* In1 Pd4 Sr1 in F4̄3m: r²SCAN cell volume (Z = 4) 451.8 Å³
* Ca2 Cr2 O5 in Pbam: PET-OMat-S (machine-learned potential) (remark: not the ground state) unit cell volume 220.7 Å³, number of formula units Z 2
* B-type Sm₂O₃: HSEsol volume of the conventional unit cell 436.2 Å³, number of atoms in the cell 30
* Co1 K1 S2 in C2/c: r²SCAN volume of the conventional unit cell (Z = 4) 382.6 Å³, volume per atom 23.91 Å³
* Ba1 Cu1 Se3 Y1 in P2₁/m: r²SCAN cell volume 327.3 Å³, number of atoms in the cell 12, volume per atom 27.27 Å³
* Mo2 N3 Nb1 in P6̄m2: PET-MAD-S 1.6 (machine-learned potential) conventional cell volume 123.4 Å³, number of atoms in the cell 12
* Al1 O9 Sr3 V2 in P3̄m1: r2SCAN+U cell volume V (15 atoms) 166.1 Å³, volume per atom 11.07 Å³
* FeTa3N6 in C2/m: r2SCAN+rVV10 conventional cell volume (160 atoms) 1960 Å³
* Ba2 Se3 Sr2 Te1 in Pmmm: r²SCAN conventional cell volume 287.0 Å³, number of atoms in the cell 8
* Cu1 Sb1 Te1 in Cmcm: rev-vdW-DF2 unit cell volume 310.4 Å³, number of formula units Z 4, volume per atom 25.87 Å³
* CaScCF in R-3m: r²SCAN unit cell volume (hexagonal axes, Z = 6) 367.0 Å³
* Ga3 In1 Y4 in P4/mmm: LDA cell volume 176.6 Å³, number of formula units Z 1, volume per atom 22.07 Å³
* Cu1 Mo2 Ti1 in F4̄3m: LDA volume of the conventional unit cell 227.6 Å³, number of formula units Z 4
* Cd1 Hg3 S1 Se2 Te1 in Amm2: PBEsol volume of the unit cell 466.5 Å³, number of formula units Z 2
* cubic Laves phase Au₂Pb: EAM (force field) volume of the unit cell (Z = 8) 506.3 Å³
* ScGa2AlN4 in Cmmm: HSE06 volume of the conventional unit cell 153.4 Å³, number of formula units Z 2
* F3 Li3 Mo1 O3 in R3: PET-OMAD-S (machine-learned potential) unit-cell volume (hexagonal axes, 30 atoms) 306.7 Å³
* Ga2 Ni2 S5 in P3̄m1: r2SCAN+rVV10 cell volume V 162.5 Å³, number of atoms in the cell 9
* La1 O6 Sr2 Ta1 in R3̄: r2SCAN-L unit-cell volume (hexagonal axes, 30 atoms) 458.5 Å³
* Cu5 Ga2 Ni1 in P4/mmm: r²SCAN unit-cell volume 95.52 Å³, number of atoms in the cell 8
* Hg3 S2 Se1 in Imm2: vdW-DF3-opt1 cell volume V 320.8 Å³, number of atoms in the cell 12
* Cu3 N3 Nb2 S1 in P1: r2SCAN+rVV10 cell volume 860.4 Å³, number of atoms in the cell 72
* Ba1 Cu2 In1 in R3̄m: PET-OMat-S (machine-learned potential) unit-cell volume (hexagonal axes, Z = 3) 304.0 Å³
* CaAlCmO4 in I4mm: r²SCAN cell volume (14 atoms) 162.8 Å³